Calculated properties

A H interstitial defect (H_i) in LuRbO2 (R-3m, rhombohedral) (at the defect's most favorable μ limit) was studied in r²SCAN with HSE06 band edges, where its formation energy with the Fermi level at midgap equals 1.34 eV.
Within r²SCAN with HSE06 band edges, Li vacancy in Li4Ta3NbO12 (R3) (site 3a at 0 0 0.5, in the growth that favours it most) is found to have a formation energy with the Fermi level at midgap of 0.55 eV.
Within r²SCAN+rVV10 with HSE06 band edges, a substitutional O impurity at the Sb site (O_Sb) in ordered AlSb0.5As0.5 (I-42d, tetragonal) (at the defect's most favorable μ limit) (remark: further charges may be stable) is found to have a formation energy with the Fermi level at midgap of 3.43 eV.
A substitutional N impurity at the S site (N_S) in BaS2 (C2/c, monoclinic) (at the defect's most favorable μ limit) was studied in r²SCAN+rVV10 with HSE06 band edges, where its formation energy with the Fermi level at midgap equals 3.75 eV.
Within r²SCAN with HSE06 band edges, a vacancy on the O sublattice (V_O) in anatase TiO2 (at the defect's most favorable μ limit) (remark: further charges may be stable) is found to have a formation energy with the Fermi level at midgap of -2.17 eV.
A substitutional Al impurity at the Sn site (Al_Sn) in chalcopyrite SnMgP2 (at the defect's most favorable μ limit) was studied in r²SCAN with HSE06 band edges, where its formation energy with the Fermi level at midgap equals 0.54 eV.
Within r²SCAN+rVV10 with HSE06 band edges, a H interstitial defect (H_i) in AlGaCu2Te4 (I-4, tetragonal) (at the defect's most favorable μ limit) is found to have a formation energy with the Fermi level at midgap of 1.72 eV.
Within r²SCAN with HSE06 band edges, the Si self-interstitial (Si_i) in forsterite (Mg2SiO4) (at the defect's most favorable μ limit) (remark: further charges may be stable) is found to have a formation energy with the Fermi level at midgap of 4.29 eV.